Task: estimate the r²SCAN result for CsMoO2(NO3)3 in C2.
Answer: C11 19.7 GPa, C12 6.8 GPa, C13 5.8 GPa, C22 16.0 GPa, C23 10.7 GPa and C33 23.9 GPa

Task: estimate the r²SCAN result for NiRh2Cu6 in P-1.
Answer: C24 20.3 GPa, C25 11.4 GPa, C26 1.1 GPa, C34 -16.8 GPa, C35 -27.4 GPa and C36 -25.2 GPa

Task: estimate the r²SCAN result for Tutton salt K2Zn(SeO4)2·6H2O.
Answer: C46 -0.2 GPa

Task: estimate the r2SCAN+U result for Fe2PtO6 in Pnnm.
Answer: C44 89.6 GPa, C55 71.5 GPa and C66 67.1 GPa

Task: estimate the r²SCAN result for Ca6Ag3Sn5 in Cm.
Answer: C44 28.8 GPa, C55 30.0 GPa, C66 15.3 GPa, C15 1.3 GPa, C25 5.8 GPa and C35 -1.3 GPa

Task: estimate the r2SCAN+U+rVV10 result for FeVCl6 in C2/c.
Answer: C46 0.5 GPa

Task: estimate the r²SCAN result for Ag2ZnSnS4 in I-42m.
Answer: C11 72.1 GPa, C12 55.4 GPa, C13 54.3 GPa, C33 87.1 GPa, C44 23.0 GPa and C66 31.2 GPa

Q: What does r2SCAN+rVV10 give for C4N5S3 in P-1?
A: The C45 is 1.4 GPa, the C46 is 2.3 GPa and the C56 is 1.3 GPa.

Q: What does r2SCAN+rVV10 give for MnPS4 in C2/m?
A: The C11 is 41.3 GPa, the C12 is 12.9 GPa, the C13 is 40.8 GPa, the C22 is 174 GPa, the C23 is 32.5 GPa and the C33 is 149 GPa.

Task: estimate the r²SCAN result for Co2Ni13 in P-1.
Answer: C44 96.3 GPa, C55 123 GPa, C66 93.6 GPa, C14 -0.3 GPa, C15 3.7 GPa and C16 -41.1 GPa

Task: estimate the r²SCAN result for Cu2Zn7Ga2 in C2/m (remark: elastically unstable).
Answer: C46 -4.4 GPa

Q: What does r²SCAN give for LaZnAl3 in I-4m2?
A: The C11 is 122 GPa, the C13 is 54.5 GPa, the C33 is 135 GPa and the C66 is 48.2 GPa.

Task: estimate the r²SCAN result for Ba4Zn6F19 in I23.
Answer: C11 102 GPa, C12 44.5 GPa and C44 27.7 GPa

Q: What does r2SCAN+U+rVV10 give for MnSb2F12 in P-1?
A: The C44 is 17.9 GPa, the C55 is 20.4 GPa, the C66 is 12.9 GPa, the C14 is -5.2 GPa, the C15 is -1.2 GPa and the C16 is 0.3 GPa.

Task: estimate the r2SCAN+U result for Mn4FeO8 in C2/m.
Answer: C44 22.8 GPa, C55 35.3 GPa, C66 92.9 GPa, C15 4.8 GPa, C25 3.5 GPa and C35 12.9 GPa

Q: What does r2SCAN+U+rVV10 give for Fe2O(SO4)2·7H2O in P-1?
A: The C24 is -2.3 GPa, the C25 is 0.8 GPa, the C26 is -1.0 GPa, the C34 is -10.7 GPa, the C35 is 0.9 GPa and the C36 is 3.3 GPa.

Task: estimate the r²SCAN result for HoCoSi2 in Cmcm.
Answer: C44 81.7 GPa, C55 51.5 GPa and C66 69.7 GPa

Q: What does r²SCAN give for CaLaPt2 in Amm2?
A: The C44 is 25.1 GPa, the C55 is 39.9 GPa and the C66 is 36.1 GPa.

Q: What does r2SCAN+U give for Sr4Mo3O10 in Immm?
A: The C44 is 66.5 GPa, the C55 is 65.4 GPa and the C66 is 64.1 GPa.

Q: What does r2SCAN+U give for Cr3V(PO4)6 in P1?
A: The C24 is -1.3 GPa, the C25 is 0.2 GPa, the C26 is 0.8 GPa, the C34 is -5.5 GPa, the C35 is 2.3 GPa and the C36 is 0.1 GPa.

Task: estimate the r²SCAN result for LiYP4O12 in C2/c.
Answer: C46 0.2 GPa

Task: estimate the r²SCAN result for Nb2Pd8Pt in C2/m.
Answer: C44 101 GPa, C55 57.5 GPa, C66 110 GPa, C15 -17.0 GPa, C25 5.5 GPa and C35 20.2 GPa

Q: What does r²SCAN give for Ag5AuF4 in Cm?
A: The C46 is 0.7 GPa.

Q: What does r²SCAN give for CuMgO2 in P2_1/m?
A: The C44 is 82.3 GPa, the C55 is 74.4 GPa, the C66 is 85.2 GPa, the C15 is -57.1 GPa, the C25 is -29.5 GPa and the C35 is -83.2 GPa.

Q: What does r²SCAN give for Sr3MgIn3 in C2/m?
A: The C44 is 23.5 GPa, the C55 is 16.9 GPa, the C66 is 21.1 GPa, the C15 is -1.7 GPa, the C25 is 0.2 GPa and the C35 is 0.4 GPa.

Task: estimate the r2SCAN+U result for BaNiF6 in R-3m.
Answer: C11 94.4 GPa, C12 35.7 GPa, C13 28.4 GPa, C33 92.1 GPa, C44 13.1 GPa and C14 -5.8 GPa

Q: What does r2SCAN+U give for Co3Fe(PO4)4 in Pm?
A: The C46 is -1.2 GPa.

Q: What does r²SCAN give for ScCu5Al2 in P4/mmm?
A: The C11 is 234 GPa, the C12 is 37.9 GPa, the C13 is 109 GPa, the C33 is 163 GPa, the C44 is 92.3 GPa and the C66 is 26.2 GPa.

Task: estimate the r²SCAN result for HfRhCu in Cmcm.
Answer: C44 47.4 GPa, C55 85.3 GPa and C66 54.7 GPa

Task: estimate the r²SCAN result for Sr3MgGe2O8 in P-3m1.
Answer: C11 173 GPa, C12 66.0 GPa, C13 42.0 GPa, C33 277 GPa, C44 49.9 GPa and C14 -0.8 GPa

Task: estimate the r2SCAN+rVV10 result for Y6Rh2AuTe3 in C2/m.
Answer: C44 35.9 GPa, C55 36.9 GPa, C66 33.9 GPa, C15 -16.2 GPa, C25 17.1 GPa and C35 0.4 GPa

Q: What does r2SCAN+rVV10 give for C13H13F3O2 in P-1?
A: The C11 is 23.6 GPa, the C12 is 4.2 GPa, the C13 is 7.6 GPa, the C22 is 36.7 GPa, the C23 is 6.7 GPa and the C33 is 18.4 GPa.